First-principles data

Cr3PO7 in R3m
functional: PBEsol
remark: another spin order may be lower
magnetic moment per formula unit: 9.00 μB